First-principles data

GaAsTe [Pmc21] / rev-vdW-DF2 / total spin moment 0.00 μB/formula unit